DFT results

Calculations on WSn3O6 (C2/c) with r2SCAN+rVV10 yield a n(Sn 5s) per atom summed over filled states of 1.6, a barycentre of the filled part of the Sn 5s band referenced to the valence band edge Ev of -4.11 eV, a n(Sn 5p) per atom summed over filled states of 1.1, a barycentre of the filled part of the Sn 5p band referenced to the valence band edge Ev of -3.17 eV, a n(W 5d) per atom summed over filled states of 3.1 and a barycentre of the filled part of the W 5d band referenced to the valence band edge Ev of -5.36 eV.
Calculations on Na2RbAsO4 (I-42m) with r2SCAN shifted to the HSE06 gap yield a n(0) of 1.59, an optical permittivity ε_opt of 2.53, a refractive index at 589 nm of 1.61, an optical anisotropy Δn in the long-wavelength limit of 0.004, a Δn at 589 nm of 0.005 and an Abbe number of 53.
With r2SCAN+rVV10 shifted to the HSE06 gap, we obtain for (NH4)2PdCl6 (ammonium hexachloropalladate) (Fm-3m) a n(0) of 2.10, an optical permittivity ε_opt of 4.39, a refractive index at 589 nm of 2.31, an E_onset (direct absorption, α = 1/μm) of 2.73 eV, a computed E_onset − Eg of 0.60 eV and an E_onset (direct absorption, α = 10/μm) of 2.87 eV.
With r2SCAN, we obtain for LaFeGa2 (Cmcm) a Fe–Ga nearest-neighbor distance of 2.53 Å and a La–Fe nearest-neighbor distance of 3.16 Å.
Calculations on Al6TeO12 (R-3) with r2SCAN yield a ρ of 4.74 g/cm^3, a decomposition energy ΔEd (compound minus competing phases) of 51 meV per atom and a cohesive energy (E_coh) of 5.87 eV/atom.
With r2SCAN with HSE06 band edges, we obtain for a S-on-P substitution in Ba3Si4P6 (P21/m) (4f position, fractional coordinates 0.29, 0.0, 0.18) a (1+/0) defect level above the top of the valence band of 1.07 eV and a (1+/0) defect level below the bottom of the conduction band of 0.01 eV.
With BEEF-vdW, we obtain for 2H-vanadium disulfide (P63/mmc) a lowest ω_opt(Γ) (< 0 if imaginary) of 23.32 cm⁻¹.
Calculations on PdAu5Zn6 (Immm) with r2SCAN yield a CIELAB lightness L* of 86, an a* of 9, a yellowness (b*) of 12 and a metric chroma C*ab of 16.